DFT results

Calculations on Ba2In2Ge (C2/m) with r2SCAN meta-GGA (remark: metallic, and in good metals electrons carry most of the heat) yield a Pugh's ductility index (B/G) of 1.62, a longitudinal wave velocity of 3.27 km/s, a speed of sound (transverse waves) of 1.90 km/s, an average elastic wave velocity v$_m$ of 2.11 km/s, a θ$_{Debye}$ of 191 K and a glass limit of κ$_{lat}$ of 0.37 W/(m K).

With r2SCAN meta-GGA, we obtain for V$_5$Mo$_4$Rh (No. 123) (remark: metallic, and in good metals electrons carry most of the heat) a Pugh's ductility index (B/G) of 3.28, a longitudinal wave velocity of 6.22 km/s, a speed of sound (transverse waves) of 2.90 km/s, an average elastic wave velocity v$_m$ of 3.26 km/s, a θ$_{Debye}$ of 401 K and a glass limit of κ$_{lat}$ of 1.1 W/(m K).

With r²SCAN+rVV10, we obtain for C$_{12}$H$_{10}$Br$_2$ (No. 15) a Pugh's ductility index (B/G) of 2.13, a longitudinal wave velocity of 3.17 km/s, a speed of sound (transverse waves) of 1.70 km/s, an average elastic wave velocity v$_m$ of 1.90 km/s, a θ$_{Debye}$ of 260 K and a glass limit of κ$_{lat}$ of 0.77 W/(m K).

Calculations on Ba$_2$Nd$_2$Fe$_4$O$_{11}$ (No. 65) with r²SCAN+U yield a Pugh's ductility index (B/G) of 1.90, a longitudinal wave velocity of 6.42 km/s, a speed of sound (transverse waves) of 3.57 km/s, an average elastic wave velocity v$_m$ of 3.98 km/s, a θ$_{Debye}$ of 506 K and a glass limit of κ$_{lat}$ of 1.4 W/(m K).

With r²SCAN+U, we obtain for La$_3$MnO$_6$ (No. 36) a Pugh's ductility index (B/G) of 2.40, a longitudinal wave velocity of 5.30 km/s, a speed of sound (transverse waves) of 2.74 km/s, an average elastic wave velocity v$_m$ of 3.07 km/s, a θ$_{Debye}$ of 363 K and a glass limit of κ$_{lat}$ of 0.95 W/(m K).

Calculations on Mn$_3$TeO$_8$ (No. 1) with r²SCAN+U yield a Pugh's ductility index (B/G) of 2.13, a longitudinal wave velocity of 7.24 km/s, a speed of sound (transverse waves) of 3.89 km/s, an average elastic wave velocity v$_m$ of 4.35 km/s, a θ$_{Debye}$ of 594 K and a glass limit of κ$_{lat}$ of 1.8 W/(m K).

Calculations on LiErO$_2$ (No. 141) with r2SCAN meta-GGA yield a Pugh's ductility index (B/G) of 1.88, a longitudinal wave velocity of 5.28 km/s, a speed of sound (transverse waves) of 2.95 km/s, an average elastic wave velocity v$_m$ of 3.28 km/s, a θ$_{Debye}$ of 424 K and a glass limit of κ$_{lat}$ of 1.2 W/(m K).

With r2SCAN meta-GGA, we obtain for SrZnAl (C2/m) (remark: metallic, and in good metals electrons carry most of the heat) a Pugh's ductility index (B/G) of 1.61, a longitudinal wave velocity of 4.25 km/s, a speed of sound (transverse waves) of 2.48 km/s, an average elastic wave velocity v$_m$ of 2.75 km/s, a θ$_{Debye}$ of 282 K and a glass limit of κ$_{lat}$ of 0.61 W/(m K).

With r2SCAN meta-GGA, we obtain for Zr3CuZn2 (P4/mmm) (remark: metallic, and in good metals electrons carry most of the heat) a Pugh's ductility index (B/G) of 3.48, a longitudinal wave velocity of 4.71 km/s, a speed of sound (transverse waves) of 2.15 km/s, an average elastic wave velocity v$_m$ of 2.42 km/s, a θ$_{Debye}$ of 275 K and a glass limit of κ$_{lat}$ of 0.73 W/(m K).

With r²SCAN+rVV10, we obtain for NaC$_3$H$_2$O$_3$N$_3$·H$_2$O (No. 2) a Pugh's ductility index (B/G) of 2.34, a longitudinal wave velocity of 4.97 km/s, a speed of sound (transverse waves) of 2.59 km/s, an average elastic wave velocity v$_m$ of 2.90 km/s, a θ$_{Debye}$ of 409 K and a glass limit of κ$_{lat}$ of 1.3 W/(m K).

Calculations on Y$_2$Cu$_3$AgGa$_4$ (No. 115) with r2SCAN meta-GGA (remark: metallic, and in good metals electrons carry most of the heat) yield a Pugh's ductility index (B/G) of 2.73, a longitudinal wave velocity of 4.57 km/s, a speed of sound (transverse waves) of 2.27 km/s, an average elastic wave velocity v$_m$ of 2.55 km/s, a θ$_{Debye}$ of 292 K and a glass limit of κ$_{lat}$ of 0.75 W/(m K).

With r2SCAN meta-GGA, we obtain for ScMoFe (No. 74) (remark: metallic, and in good metals electrons carry most of the heat) a Pugh's ductility index (B/G) of 2.36, a longitudinal wave velocity of 5.53 km/s, a speed of sound (transverse waves) of 2.88 km/s, an average elastic wave velocity v$_m$ of 3.22 km/s, a θ$_{Debye}$ of 377 K and a glass limit of κ$_{lat}$ of 0.97 W/(m K).

Calculations on InAlN2 (I-42d) with r2SCAN meta-GGA yield a Pugh's ductility index (B/G) of 1.95, a longitudinal wave velocity of 7.26 km/s, a speed of sound (transverse waves) of 4.00 km/s, an average elastic wave velocity v$_m$ of 4.46 km/s, a θ$_{Debye}$ of 569 K and a glass limit of κ$_{lat}$ of 1.6 W/(m K).

Calculations on Mo$_2$N$_3$ (No. 8) with r2SCAN meta-GGA (remark: metallic, and in good metals electrons carry most of the heat) yield a Pugh's ductility index (B/G) of 1.51, a longitudinal wave velocity of 8.23 km/s, a speed of sound (transverse waves) of 4.88 km/s, an average elastic wave velocity v$_m$ of 5.41 km/s, a θ$_{Debye}$ of 728 K and a glass limit of κ$_{lat}$ of 2.0 W/(m K).

With r2SCAN meta-GGA, we obtain for La3Pd2Si2N3 (I4/mmm) (remark: metallic, and in good metals electrons carry most of the heat) a Pugh's ductility index (B/G) of 2.20, a longitudinal wave velocity of 5.62 km/s, a speed of sound (transverse waves) of 2.99 km/s, an average elastic wave velocity v$_m$ of 3.34 km/s, a θ$_{Debye}$ of 385 K and a glass limit of κ$_{lat}$ of 0.97 W/(m K).

Calculations on MnPt7 (Fm-3m) with r2SCAN meta-GGA (remark: metallic, and in good metals electrons carry most of the heat) yield a Pugh's ductility index (B/G) of 3.52, a longitudinal wave velocity of 4.20 km/s, a speed of sound (transverse waves) of 1.91 km/s, an average elastic wave velocity v$_m$ of 2.15 km/s, a θ$_{Debye}$ of 259 K and a glass limit of κ$_{lat}$ of 0.73 W/(m K).

With r2SCAN meta-GGA, we obtain for Nb$_6$NiGa (No. 200) (remark: metallic, and in good metals electrons carry most of the heat) a Pugh's ductility index (B/G) of 2.27, a longitudinal wave velocity of 5.82 km/s, a speed of sound (transverse waves) of 3.06 km/s, an average elastic wave velocity v$_m$ of 3.42 km/s, a θ$_{Debye}$ of 398 K and a glass limit of κ$_{lat}$ of 1.0 W/(m K).

With r2SCAN meta-GGA, we obtain for CuRhSiS$_4$ (No. 74) a Pugh's ductility index (B/G) of 1.78, a longitudinal wave velocity of 6.58 km/s, a speed of sound (transverse waves) of 3.73 km/s, an average elastic wave velocity v$_m$ of 4.15 km/s, a θ$_{Debye}$ of 485 K and a glass limit of κ$_{lat}$ of 1.2 W/(m K).

With r²SCAN+rVV10, we obtain for C$_{12}$H$_{12}$Ag$_2$CoN$_8$ (No. 114) a Pugh's ductility index (B/G) of 2.13, a longitudinal wave velocity of 3.92 km/s, a speed of sound (transverse waves) of 2.11 km/s, an average elastic wave velocity v$_m$ of 2.35 km/s, a θ$_{Debye}$ of 317 K and a glass limit of κ$_{lat}$ of 0.93 W/(m K).

Calculations on NpOS (P4/nmm) with r2SCAN meta-GGA yield a Pugh's ductility index (B/G) of 1.95, a longitudinal wave velocity of 4.90 km/s, a speed of sound (transverse waves) of 2.70 km/s, an average elastic wave velocity v$_m$ of 3.01 km/s, a θ$_{Debye}$ of 353 K and a glass limit of κ$_{lat}$ of 0.89 W/(m K).

Calculations on LuB2C (Pbam) with r2SCAN meta-GGA (remark: metallic, and in good metals electrons carry most of the heat) yield a Pugh's ductility index (B/G) of 1.21, a longitudinal wave velocity of 6.90 km/s, a speed of sound (transverse waves) of 4.32 km/s, an average elastic wave velocity v$_m$ of 4.76 km/s, a θ$_{Debye}$ of 656 K and a glass limit of κ$_{lat}$ of 1.9 W/(m K).

With r2SCAN meta-GGA, we obtain for ScMoB$_4$ (No. 71) (remark: metallic, and in good metals electrons carry most of the heat) a Pugh's ductility index (B/G) of 1.13, a longitudinal wave velocity of 10.0 km/s, a speed of sound (transverse waves) of 6.38 km/s, an average elastic wave velocity v$_m$ of 7.01 km/s, a θ$_{Debye}$ of 999 K and a glass limit of κ$_{lat}$ of 2.9 W/(m K).

With r2SCAN meta-GGA, we obtain for Ti$_2$Ta$_4$Al$_3$C$_3$ (No. 15) (remark: metallic, and in good metals electrons carry most of the heat) a Pugh's ductility index (B/G) of 1.38, a longitudinal wave velocity of 6.31 km/s, a speed of sound (transverse waves) of 3.84 km/s, an average elastic wave velocity v$_m$ of 4.24 km/s, a θ$_{Debye}$ of 522 K and a glass limit of κ$_{lat}$ of 1.3 W/(m K).

With r2SCAN meta-GGA, we obtain for rock-salt NdS (remark: metallic, and in good metals electrons carry most of the heat) a Pugh's ductility index (B/G) of 2.25, a longitudinal wave velocity of 4.90 km/s, a speed of sound (transverse waves) of 2.59 km/s, an average elastic wave velocity v$_m$ of 2.90 km/s, a θ$_{Debye}$ of 300 K and a glass limit of κ$_{lat}$ of 0.68 W/(m K).